r²SCAN run on Ca4Cu2Ag5 [No. 10] finished: elastic constant C11 = 78.6 GPa, elastic constant C12 = 39.5 GPa, elastic constant C13 = 37.1 GPa, elastic constant C22 = 62.2 GPa, elastic constant C23 = 38.6 GPa, elastic constant C33 = 88.3 GPa